{"formula": "La-Pd-Al compound LaPd4Al", "sg": "#65", "xc": "r2SCAN meta-GGA", "quadrupole coupling size (Al) [MHz]": 9.66, "highest NQR line (Al) [MHz]": 2.61}
{"formula": "LaFeCoB2", "sg": "I-4m2", "xc": "r2SCAN meta-GGA", "quadrupole coupling size (B) [MHz]": 1.10, "highest NQR line (B) [MHz]": 0.556}
{"formula": "BaLa3Cr3TiO12", "sg": "#13", "xc": "r²SCAN+U", "quadrupole coupling size (Ti) [MHz]": 19.4, "highest NQR line (Ti) [MHz]": 4.10}
{"formula": "RaSrCaMoO6", "sg": "F-43m", "xc": "r2SCAN meta-GGA", "quadrupole coupling size (O) [MHz]": 0.556, "highest NQR line (O) [MHz]": 0.162}
{"formula": "Sr-Ni-Ir compound Sr2Ni2Ir", "sg": "#15", "xc": "r2SCAN meta-GGA", "quadrupole coupling size (Ni) [MHz]": 13.0, "highest NQR line (Ni) [MHz]": 7.04}
{"formula": "Sc2MgCrC", "sg": "P4/mmm", "xc": "r2SCAN meta-GGA", "quadrupole coupling size (Mg) [MHz]": 1.28, "highest NQR line (Mg) [MHz]": 0.384, "field gradient Vzz (Cr) [×10²¹ V/m²]": -12.2, "field gradient's asymmetry (Cr)": 0.00, "quadrupole coupling size (Cr) [MHz]": 44.1, "highest NQR line (Cr) [MHz]": 22.0}
{"formula": "lanthanum hafnium germanide LaHfGe", "sg": "#139", "xc": "r2SCAN meta-GGA", "quadrupole coupling size (Hf) [MHz]": 448, "highest NQR line (Hf) [MHz]": 93.7, "field gradient Vzz (Ge) [×10²¹ V/m²]": -0.18, "field gradient's asymmetry (Ge)": 0.00, "quadrupole coupling size (Ge) [MHz]": 0.834, "highest NQR line (Ge) [MHz]": 0.139}
{"formula": "C11H8Cl2CuN2O", "sg": "#2", "xc": "r²SCAN+rVV10", "quadrupole coupling size (O) [MHz]": 11.0, "highest NQR line (O) [MHz]": 3.27}
{"formula": "SrCu2ZnGa", "sg": "Imm2", "xc": "r2SCAN meta-GGA", "quadrupole coupling size (Zn) [MHz]": 8.20, "highest NQR line (Zn) [MHz]": 2.45, "field gradient Vzz (Ga) [×10²¹ V/m²]": -2.24, "field gradient's asymmetry (Ga)": 0.76, "quadrupole coupling size (Ga) [MHz]": 9.28, "highest NQR line (Ga) [MHz]": 5.06}
{"formula": "CsGeClF2", "sg": "#11", "xc": "r²SCAN+rVV10", "quadrupole coupling size (Ge) [MHz]": 81.5, "highest NQR line (Ge) [MHz]": 13.5, "field gradient Vzz (Cl) [×10²¹ V/m²]": 11.5, "field gradient's asymmetry (Cl)": 0.01, "quadrupole coupling size (Cl) [MHz]": 22.8, "highest NQR line (Cl) [MHz]": 11.4}
{"formula": "Sm(SO4)(OH)", "sg": "P21/c", "xc": "r2SCAN meta-GGA", "quadrupole coupling size (S) [MHz]": 2.80, "highest NQR line (S) [MHz]": 1.46}
{"formula": "Mg-Zn-Ga compound MgZn2Ga7", "sg": "#65", "xc": "r2SCAN meta-GGA", "quadrupole coupling size (Zn) [MHz]": 7.76, "highest NQR line (Zn) [MHz]": 2.32}
{"formula": "Zn(BF4)2", "sg": "#12", "xc": "r²SCAN+rVV10", "quadrupole coupling size (B) [MHz]": 0.799, "highest NQR line (B) [MHz]": 0.400}
{"formula": "Na4HgBr4", "sg": "I4/m", "xc": "r²SCAN+rVV10", "quadrupole coupling size (Br) [MHz]": 8.35, "highest NQR line (Br) [MHz]": 4.28}
{"formula": "La-Cu-Zn-Al compound La2Cu7Zn2Al", "sg": "#10", "xc": "r2SCAN meta-GGA", "quadrupole coupling size (Zn) [MHz]": 8.92, "highest NQR line (Zn) [MHz]": 2.64, "field gradient Vzz (Al) [×10²¹ V/m²]": 1.19, "field gradient's asymmetry (Al)": 0.51, "quadrupole coupling size (Al) [MHz]": 4.21, "highest NQR line (Al) [MHz]": 1.21}
{"formula": "cesium hafnium molybdenum oxide Cs2HfMo3O12", "sg": "#15", "xc": "r2SCAN meta-GGA", "quadrupole coupling size (Hf) [MHz]": 649, "highest NQR line (Hf) [MHz]": 126}